[PBEsol] CdKNaS4Sn (C2, monoclinic): volume of the conventional unit cell (48 atoms) = 1163 Å³, volume per atom = 24.23 Å³
[r2SCAN+rVV10] Na3SSe3Ta (R3m, rhombohedral): volume of the conventional unit cell (hexagonal axes, 24 atoms) = 1028 Å³
[PET-OMAD-S (machine-learned potential)] A-type yttrium(III) oxide: volume of the conventional unit cell = 66.17 Å³, number of formula units Z = 1
[LDA] AuBiK2 (Cmcm, orthorhombic): volume of the conventional unit cell = 517.3 Å³, number of formula units Z = 4
[r²SCAN] MgMo2O8Zn (P2, monoclinic): volume of the conventional unit cell = 130.8 Å³, number of atoms in the cell = 12
[rSCAN] cobalt mononitride (F-43m, cubic): volume of the conventional unit cell (8 atoms) = 75.33 Å³, volume per atom = 9.416 Å³
[PBEsol] Pb2SeTe (Pmm2): volume of the conventional unit cell = 125.0 Å³, number of atoms in the cell = 4
[PBE+U] zircon-type erbium vanadate: volume of the conventional unit cell = 323.0 Å³, number of formula units Z = 4
[PET-OMat-S (machine-learned potential)] GeNaSb (R3m, rhombohedral): volume of the conventional unit cell (hexagonal axes, 9 atoms) = 257.0 Å³
[PET-OMat-S (machine-learned potential)] AlSc3 (Pm-3m, cubic): volume of the conventional unit cell (4 atoms) = 87.02 Å³
[HSE06] Nb2SeS (Pmm2): volume of the conventional unit cell = 65.80 Å³, number of formula units Z = 1
[PBE0] Ca2P2Sr (P-3m1, trigonal): volume of the conventional unit cell (Z = 1) = 143.0 Å³
[PET-MAD-S 1.6+D3(BJ) (machine-learned potential)] SnSSe (P21/m): volume of the conventional unit cell = 147.4 Å³, number of formula units Z = 2
[rev-vdW-DF2] germanium ditelluride (P-3m1, trigonal): volume of the conventional unit cell (Z = 1) = 83.34 Å³
[r²SCAN] IrPt (R-3m): volume of the conventional unit cell (hexagonal axes) = 88.38 Å³, number of formula units Z = 3
[r²SCAN] Al4Co2Ni3 (Cmmm, orthorhombic): volume of the conventional unit cell (36 atoms) = 420.1 Å³
[r²SCAN] N4NbRaV (I4mm, tetragonal): volume of the conventional unit cell = 226.1 Å³, number of formula units Z = 2
[r²SCAN] Hf6N5 (C2/m, monoclinic): volume of the conventional unit cell = 277.2 Å³, number of formula units Z = 2
[r2SCAN+rVV10] CsBiS2 (P63/mmc): volume of the conventional unit cell = 240.3 Å³, number of formula units Z = 2
[PET-OMat-S (machine-learned potential)] Rh3Ni3Cu2Al8 (P4/mmm): volume of the conventional unit cell (16 atoms) = 206.9 Å³
[AM05] Al3BN3Sb (P3m1, trigonal): volume of the conventional unit cell (Z = 1) = 100.6 Å³
[MS0] Au2LaSi2 (Fmmm, orthorhombic): volume of the conventional unit cell (20 atoms) = 382.0 Å³
[r²SCAN] CuNbZr2 (P4/mmm, tetragonal): volume of the conventional unit cell (Z = 1) = 75.04 Å³, volume per atom = 18.76 Å³
[WC] CaSe3Si (Pm-3m, cubic): volume of the conventional unit cell = 115.0 Å³, number of formula units Z = 1